{"formula": "monoclinic Pt3Si", "xc": "DFT (r2SCAN)", "intensity reflection coefficient at 450 nm [%]": 51, "intensity reflection coefficient at 550 nm [%]": 56, "intensity reflection coefficient at 633 nm [%]": 56, "intensity reflection coefficient at 650 nm [%]": 56}
{"formula": "As2BaRh3", "sg": "C2/m, no. 12", "xc": "DFT (r2SCAN)", "46 component of the elastic stiffness tensor in Voigt notation [GPa]": 10.4}